First-principles data

Formula & Symmetry & Case & Theory & Remark & Result & experiment \\
\hline
HgCd4Se5 & P3m1 & - & r2SCAN+rVV10 & - & shear modulus 13.6 GPa; Young's modulus 37.6 GPa; Poisson ratio 0.38; density 6.08 g/cm³; hydrostatic bulk modulus 53.7 GPa; universal anisotropy index 0.24 & - \\
KCN$_7$ & P2$_1$/c, No. 14 & - & HSE06 & - & electronic permittivity 2.42; refractive index 1.55; birefringence 0.375; reflectance below the gap 0.047; electronic polarisability 10.1 Å³ per formula unit & - \\
Cu2NiGeO4 & P2/m & at 600 K & r2SCAN+U & - & median speed (heat carriers along the best direction) 4.2 km/s; median lifetime (heat carriers along the best direction) 20 ps & - \\
KHTeOF$_4$ & P2$_1$, No. 4 & - & r2SCAN & - & electron Frohlich coupling 6.74; hole Frohlich coupling 19.9; mean longitudinal polar phonon 40 meV & - \\
CaRhP & P2$_1$3, No. 198 & - & r2SCAN & - & volume 20 Å³ per atom & - \\
zircon-type LuAsO$_4$ & - & - & r2SCAN & - & highest polar longitudinal frequency 941 cm-1 & - \\
PdP$_3$ & Im$\bar{3}$, No. 204 & - & r2SCAN & - & interband ε2 (0.5 eV) 23; interband ε2 (0.75 eV) 21; interband ε2 (1 eV) 20; interband ε2 (1.25 eV) 22; interband ε2 (1.5 eV) 19; interband ε2 (2 eV) 23 & - \\
La$_4$SiSb$_2$ & I$\bar{4}$2d, No. 122 & - & r2SCAN+rVV10 & - & net magnetic moment 0.2 μB per atom & - \\
La$_6$Ge$_2$Te$_3$Se & C2/m, No. 12 & - & r2SCAN+rVV10 & - & states at Fermi level with spin-orbit coupling 0.37 per eV per atom & - \\
MgHfZn$_2$ & R$\bar{3}$m, No. 166 & - & r2SCAN & - & density 7.74 g/cm³; energy above competing phases 25 meV/atom; cohesive energy 2.95 eV/atom; states at Fermi level 0.43 per eV per atom & - \\
Y$_3$BiRu$_4$O$_{14}$ & R$\bar{3}$m, No. 166 & - & r2SCAN & - & calculated band gap 0.2 eV & - \\
Sc$_2$TiNi$_2$ & Immm, No. 71 & - & r2SCAN & - & wavelength (dip in reflectance) 510 nm; reflectance (dip in reflectance) 49 % & - \\
TaTi$_2$Mo$_3$ & P4/mmm, No. 123 & - & WC & - & density of states within about 0.2 eV of the Fermi level 1.537 states/eV per atom & - \\
Ag$_2$Al$_2$TeS$_3$ & C2, No. 5 & Ag vacancy ($\mathrm{V_{Ag}}$) & HSE06 & further charges may be stable & transition level above valence band (0/-1) 0.33 eV; transition level below conduction band (0/-1) 2.27 eV & - \\
Sn$_4$SbP$_2$ & R$\bar{3}$m, No. 166 & 121Sb Mössbauer spectrum & r2SCAN+rVV10 & - & isomer shift against InSb (Sb) -0.38 mm/s; quadrupole coupling (Sb) -3.63 mm/s; field gradient Vzz (Sb) 8.28 ×10²¹ V/m²; field gradient's asymmetry (Sb) 0.00 & - \\
Zn$_2$V$_{1.5}$P$_{0.5}$O$_7$ & C2/m, No. 12 & random substitutional alloy & HSE06 & - & calculated band gap with spin-orbit coupling 3.82 eV & - \\
Pd$_8$AgBi$_2$ & Immm, No. 71 & - & r2SCAN & - & states at the Fermi level per eV per atom of its element (Pd 4d) 0.32; states at the Fermi level per eV per atom of its element (Ag 4d) 0.088; states at the Fermi level per eV per atom of its element (Bi 6s) 0.096; states at the Fermi level per eV per atom of its element (Bi 6p) 0.44 & - \\
2H-YCuO2 & P63/mmc & Cu migration by the interstitial mechanism, charge: 1, path: the easiest that leads in all three directions & r2SCAN on a learned potential's paths & - & migration barrier in all three directions 3.96 eV & - \\
KInO$_2$ & Pna2$_1$, No. 33 & - & r2SCAN & - & volume 18 Å³ per atom & - \\
Ag$_3$SiTe$_4$ & Pmn2$_1$, No. 31 & neutral Ag vacancy ($\mathrm{V_{Ag}}$) (site 1 of 2), 32-atom supercell & r2SCAN & - & density of states within about 0.4 eV of the Fermi level 0.562 states/eV per atom & - \\
Y$_5$SiTe$_5$ & C2/m, No. 12 & - & r2SCAN+rVV10 & - & field gradient Vzz (Si) 1.73 ×10²¹ V/m²; field gradient's asymmetry (Si) 0.13 & - \\
a-As$_{31}$S$_{27}$Se$_{31}$Si$_{11}$ & - & - & r2SCAN+rVV10 & a learned potential made the glass; its conductivities tend to be high & Cahill-Pohl minimum thermal conductivity at 300 K 0.29 W/(m K); Cahill-Pohl minimum thermal conductivity at high temperature 0.30 W/(m K); longitudinal speed of sound 2.38 km/s; transverse speed of sound 1.28 km/s & - \\
film of monoclinic Y$_2$MoO$_6$(100) on rhombohedral CdCN$_2$(01$\bar{1}$2) & - & - & r2SCAN+rVV10 with HSE06 band edges & - & valence offset (film less substrate) -0.33 eV; conduction offset (film less substrate) -0.59 eV & - \\
HgS & Pnma, No. 62 & - & PBEsol+D3 & doubtful: it includes the strain energy of another functional's geometry & formation energy -0.2 eV per atom & HgS (red, P3121): formation enthalpy = -13.9 kcal/mol (298 K) \\
Sr5ZnGa6S15 & Ama2 & - & r2SCAN & - & field gradient Vzz (Zn) 1.24 ×10²¹ V/m²; field gradient's asymmetry (Zn) 0.12; quadrupole coupling size (Zn) 3.67 MHz; highest NQR line (Zn) 1.10 MHz & - \\
MgCo$_2$S$_4$ & Fd$\bar{3}$m, No. 227 & - & r2SCAN & - & mean Bader charge (Mg) 1.66 e; mean Bader charge (Co) 0.84 e; mean Bader charge (S) -0.84 e & - \\
CaLa$_2$CoBi & P4/mmm, No. 123 & - & r2SCAN+rVV10 & - & elastic constant (C11) 102 GPa; elastic constant (C12) 35.7 GPa; elastic constant (C13) 24.8 GPa; elastic constant (C33) 87.0 GPa; elastic constant (C44) 32.1 GPa; elastic constant (C66) 33.3 GPa & - \\
Mg$_2$VN$_3$ & Cmc2$_1$, No. 36 & Al at the Mg position ($\mathrm{Al_{Mg}}$) & HSE06 & further charges may be stable & transition level above valence band (+1/0) 2.34 eV; transition level below conduction band (+1/0) 0.71 eV & - \\
Al$_2$PAs & P$\bar{4}$m2, No. 115 & under biaxial strain of -3% in the (110) plane & r2SCAN & - & lattice constant a 3.939 Å; lattice constant c 10.81 Å; density 3.171 g/cm³; mean distance to the nearest neighbour 2.382 Å; shortest distance from Al to its first shell of neighbours 2.361 Å; longest distance from Al to its first shell of neighbours 2.416 Å & - \\
MgRh$_6$P$_4$ & P$\bar{6}$m2, No. 187 & - & r2SCAN & - & nearest neighbours (Rh–P) 2.31 Å; nearest neighbours (Mg–P) 2.88 Å & - \\
Pd$_{14}$PtTe & Amm2, No. 38 & - & r2SCAN & - & volume 15 Å³ per atom & - \\
Ba$_2$CeThAs$_4$ & Imma, No. 74 & temperature: 600, bands: hse06, carriers: holes, doping: 19 & r2SCAN's bands fitted to HSE06's (with spin-orbit coupling) & - & band gap of the bands used, in HSE06 with spin-orbit coupling 0.64 eV & - \\